Sc2CoAuC (P4/mmm) was studied in DFT-r2SCAN, where its plasma energy equals 3.23 eV, its square root of the mean-square Fermi velocity equals 3.70 ×10⁵ m/s, its bulk resistivity × electron mean free path equals 19.6 ×10⁻¹⁶ Ω m², its ωp,min equals 3.09 eV, its maximum plasma frequency equals 3.29 eV and its best-axis ρλ equals 19.5 ×10⁻¹⁶ Ω m².
Within DFT-r2SCAN, Sc4ZrAl2 (R-3m) is found to have a plasma energy of 1.91 eV, a square root of the mean-square Fermi velocity of 1.80 ×10⁵ m/s, a bulk resistivity × electron mean free path of 26.4 ×10⁻¹⁶ Ω m², an ωp,min of 1.72 eV, a maximum plasma frequency of 2.00 eV and a best-axis ρλ of 23.3 ×10⁻¹⁶ Ω m².
Within DFT-r2SCAN, Ta2VW5 (I4/mmm) is found to have a plasma energy of 7.13 eV, a square root of the mean-square Fermi velocity of 8.43 ×10⁵ m/s, a bulk resistivity × electron mean free path of 8.54 ×10⁻¹⁶ Ω m², an ωp,min of 7.11 eV, a maximum plasma frequency of 7.17 eV and a best-axis ρλ of 8.49 ×10⁻¹⁶ Ω m².
CuAg8 (P-31m) was studied in DFT-r2SCAN, where its plasma energy equals 8.60 eV, its square root of the mean-square Fermi velocity equals 13.5 ×10⁵ m/s, its bulk resistivity × electron mean free path equals 9.23 ×10⁻¹⁶ Ω m², its ωp,min equals 8.20 eV, its maximum plasma frequency equals 8.79 eV and its best-axis ρλ equals 8.89 ×10⁻¹⁶ Ω m².